crystal & symmetry & theory & remark & result \\
\hline
tetragonal Al₂InAg₃Se₆ & I4̄, #82 & r2SCAN + SOC & The undoped crystal's own electrons and holes change the coefficient by 10 μV/K or more up to 10¹⁸ per cm³ at 900 K, and the second set's often at heavier doping and lower temperature too. Those values hang on the gap, and on giving electrons and holes the same relaxation time. r2SCAN usually makes a gap too narrow. HSE06 gives these bands a gap of 1.75 eV & undoped Seebeck coefficient (a, 900 K) -593 μV/K; undoped Seebeck coefficient (c, 900 K) -626 μV/K \\
trigonal Cd₅TeSe₄ & P3m1, #156 & r2SCAN + SOC & The undoped crystal's own electrons and holes change the coefficient by 10 μV/K or more up to 10¹⁹ per cm³ at 600 K and up to 10¹⁹ at 900 K, and the second set's often at heavier doping and lower temperature too. Those values, of which some even have their sign reversed, hang on the gap, and on giving electrons and holes the same relaxation time. r2SCAN usually makes a gap too narrow. HSE06 gives these bands a gap of 0.58 eV & undoped Seebeck coefficient (a, 300 K) -149 μV/K; undoped Seebeck coefficient (a, 600 K) -103 μV/K; undoped Seebeck coefficient (a, 900 K) -92 μV/K \\
Pd2Sb & Cmc21 & HSE06 + SOC & - & undoped Seebeck coefficient (c, 300 K) -11 μV/K; undoped Seebeck coefficient (c, 600 K) -13 μV/K; undoped Seebeck coefficient (c, 900 K) -8 μV/K \\
orthorhombic IrSe₂ (iridium diselenide) & Pnma, #62 & r2SCAN + SOC & The undoped crystal's own electrons and holes change the coefficient by 10 μV/K or more up to 10²¹ per cm³ at 300 K, up to 10²¹ at 600 K and up to 10²¹ at 900 K, and the second set's often at heavier doping and lower temperature too. Those values hang on the overlap, and on giving electrons and holes the same relaxation time. r2SCAN can close a real gap. HSE06 gives these bands no gap & undoped Seebeck coefficient (a, 300 K) 30 μV/K; undoped Seebeck coefficient (a, 600 K) 36 μV/K; undoped Seebeck coefficient (a, 900 K) 41 μV/K; undoped Seebeck coefficient (b, 300 K) 11 μV/K; undoped Seebeck coefficient (b, 600 K) 1 μV/K; undoped Seebeck coefficient (b, 900 K) -11 μV/K \\
monoclinic IrSbS₄ & C2/m, #12 & HSE06 + SOC & - & undoped Seebeck coefficient (best conducting, 900 K) 76 μV/K; undoped Seebeck coefficient (second, 900 K) -45 μV/K; undoped Seebeck coefficient (third, 900 K) 232 μV/K \\
ZrSnTe & P4/nmm & HSE06 + SOC & - & undoped Seebeck coefficient (a, 600 K) 18 μV/K; undoped Seebeck coefficient (a, 900 K) 24 μV/K; undoped Seebeck coefficient (c, 900 K) -19 μV/K \\
tetragonal SnIn₂ZnP₄ & I4̄2m, #121 & HSE06 + SOC & - & undoped Seebeck coefficient (a, 900 K) -454 μV/K; undoped Seebeck coefficient (c, 900 K) -420 μV/K \\
tetragonal cesium lead tribromide & - & HSE06 + SOC & - & undoped Seebeck coefficient (a, 900 K) 64 μV/K; undoped Seebeck coefficient (c, 900 K) -102 μV/K \\